crystal & space group & case & theory & remark & result \\
\hline
Ag₄Mn₃O₈ & P4₁32, cubic & - & r2SCAN & - & formation energy from the elements -1.24 eV atom⁻¹ \\
Sn₄As₃ (101̄1) surface & R3̄m, rhombohedral & terminated by As over Sn, Sn, As and Sn & r2SCAN+rVV10 & - & outward shift δz of outer As atoms with respect to mid-slab -0.05 Å \\
MgHg₅S₆ & R32, rhombohedral & - & r2SCAN & - & effective mass of electrons 0.07 m0 \\
Fe₃CuSi₄ & R3, rhombohedral & - & rMS-RPBEl & doubtful: it includes the strain energy of another functional's geometry & formation energy from the elements -0.31 eV atom⁻¹ \\
CrPSe₂S₂ & C2/m, monoclinic & absolute temperature 600 K & r2SCAN+rVV10 & - & a-axis lattice thermal conductivity 5.9 W m⁻¹ K⁻¹; b-direction phonon thermal conductivity k_ph 4.1 W m⁻¹ K⁻¹; c-axis lattice thermal conductivity 0.82 W m⁻¹ K⁻¹ \\
NiSiO₃ & R3̄, rhombohedral & - & r2SCAN+U+rVV10 & - & shear modulus 134 GPa; E-modulus 340 GPa \\
AgZn₂InTe₄ & I4̄2m, tetragonal & F substitutional on Te (FTe) & r2SCAN+rVV10 with HSE06 band edges & - & ZPL energy for hole capture by the 0 charge state 1.09 eV; structural relaxation energy after a defect of charge 0 captures a hole 0.62 eV; ⟨ħω⟩ (h⁺ capture, initial q = 0) 18 meV; lower bound on the Huang–Rhys factor S for hole capture in charge state 0 33.6; classical NMP hole-capture barrier (initial charge state 0) 0.09 eV; PL peak position for radiative hole capture by the 0 charge state 0.47 eV \\
Heusler ScNi₂Ga & - & - & r2SCAN & - & ω_p 5.39 eV; root-mean-square Fermi velocity 5.09 ×10⁵ m/s; product of electrical resistivity ρ and carrier mean free path λ 8.79 ×10⁻¹⁶ Ω m² \\
Ac₃Ni₂MnO₉ & P3̄m1, trigonal & - & r2SCAN+U & - & calculated band gap 0.00 eV \\
C2 BaTi2O5(001) on P-3m1 CaCd2P2(10-11) & - & - & r2SCAN+rVV10 with HSE06 band edges & - & VBO (BaTi₂O₅ relative to CaCd₂P₂) -2.67 eV; CBO (BaTi₂O₅ relative to CaCd₂P₂) -0.72 eV \\
MgRh₃In₂ & P4/mmm, tetragonal & Tl substitutional on In (TlIn), substitution level 1/8 & OFR2 & doubtful: it includes the strain energy of another functional's geometry & ΔE_sub 1.20 eV \\
LaScPd6 & P4/mmm & - & r2SCAN & - & Fermi-level density of states 0.29 per eV per atom \\
Hf2ON2 & P1 & - & r2SCAN & - & E_hull 0.0 meV per atom; atomisation energy per atom 7.50 eV atom⁻¹; density 10.49 g cm⁻³; formation energy with SOC -2.465 eV atom⁻¹ \\
TiPd₆Zn₅ & P2/m, monoclinic & - & r2SCAN & - & bulk resistivity times mean free path along the axis where the product is largest 30.0 ×10⁻¹⁶ Ω m² \\
Pt₁₂AgGa₃ & P4/mmm, tetragonal & - & r2SCAN & - & color coordinate L* 84; CIE 1976 a* coordinate -2; b* 3; CIELAB chroma C* 4 \\
SrMn₂P₂ & I4/mmm, tetragonal & - & r2SCAN & - & effective mass of electrons 0.90 m0 \\
GdMnSi & P4/nmm & -0.5% biaxial strain in the (100) plane & PBEsol+DMFT & - & highest long-lived on-site d-electron moment in the paramagnetic (PM) phase 1.922 μB; largest instantaneous d-electron local moment 2.614 μB \\
MnSbO & P4/nmm & - & r2SCAN+rVV10 & - & magnitude of m_s(Mn) with SOC 3.70 μB \\
BAsO₃ & P3̄, trigonal & - & r2SCAN+rVV10 & - & calculated E_g^dir 4.61 eV \\
Ag₃CuF₇ & Cm, monoclinic & - & r2SCAN & - & average on-site force constant of Ag 104 N/m; average on-site force constant of Cu 316 N/m; average on-site force constant of F 84 N/m \\
LaScC₂ & C2/m, monoclinic & - & PET-MAD, harmonic, on a structure that the potential relaxed and DFT didn't & - & frequency of the softest zone-centre optic mode with a machine-learning interatomic potential (negative when imaginary) 76 1/cm; maximum phonon frequency at Γ from a machine-learned interatomic potential (no NAC) 1546 1/cm; minimum phonon frequency over cell-doubling q-points with a machine-learned interatomic potential (negative values denote imaginary frequencies) 41 1/cm; imaginary soft-mode frequency from an ML potential (most negative value, 0 if none) 0 1/cm; MLIP maximum phonon frequency 1546 1/cm; average phonon frequency from a machine-learning interatomic potential 311 1/cm \\
La3Rh2Zn & P4/mmm & - & r2SCAN & - & λ_dip (reflectance) 650 nm; reflectance at the local minimum of the reflection spectrum 47 % \\
K₂S₂O₈ & P1̄, triclinic & - & r2SCAN & - & effective mass of electrons 30.00 m0 \\
Cu2SiTe2S & Cmc21 & - & r2SCAN & - & atomic volume 22.8 A^3/atom \\